Calculated properties

Crystal  Symmetry  Theory  Remark  net magnetization [μB per atom]
BaSb  Immm, No. 71  r2SCAN+rVV10  -  0.00
KSbP<sub>2</sub>O<sub>8</sub>  R-3, No. 148  r²SCAN  -  0.00
Li2TeO3  Cmc21  r2SCAN+rVV10  -  0.00
GaMnRb<sub>2</sub>O<sub>4</sub>  I-4, No. 82  PBE  -  0.00
SnFeBa<sub>2</sub>O<sub>6</sub>  I4/mmm, No. 139  r²SCAN  -  0.40
Si<sub>2</sub>H<sub>2</sub>Te  P2<sub>1</sub>/m, No. 11  r2SCAN+rVV10  -  0.00
CsSH  I4/m, No. 87  r²SCAN  -  0.00
CsLi<sub>2</sub>N<sub>3</sub>H<sub>6</sub>  Cmcm, No. 63  r²SCAN  -  0.00
Mo<sub>4</sub>NbZr  P4/mmm, No. 123  r²SCAN  -  0.00
SnSrK  P6<sub>3</sub>/mmc, No. 194  r2SCAN+rVV10  the magnetic order is undecided  0.00
Mn3Sb2  P-4m2  r2SCAN+rVV10  -  1.00
KBr3  Pnma  r2SCAN+rVV10  -  0.00
RbKGa2H4  Amm2  r²SCAN  -  0.00
EuAuAl  Pnma  r²SCAN  -  2.37
vacancy-ordered double perovskite PtRb<sub>2</sub>Br<sub>6</sub>  Fm-3m, No. 225  r²SCAN  -  0.00
ThCH  P-3m1  r2SCAN+rVV10  -  0.00
KFe2F6  P4/mmm  r²SCAN  -  0.00
CoP<sub>2</sub>  P2<sub>1</sub>/c, No. 14  r²SCAN  -  0.00
AuPdCs<sub>2</sub>  P-3m1, No. 164  r2SCAN+rVV10  -  0.00
SnHfOs<sub>2</sub>  Fm-3m, No. 225  r²SCAN  -  0.00
Al<sub>2</sub>Ba<sub>2</sub>GeSi  Imm2, No. 44  r2SCAN+rVV10  -  0.00
AlRu<sub>2</sub>Sb  Fm-3m, No. 225  r²SCAN  -  0.00
PtPdAs  P-62m, No. 189  r²SCAN  -  0.00
S<sub>2</sub>O<sub>3</sub>Cl<sub>4</sub>  P1, No. 1  r2SCAN+D4  -  0.00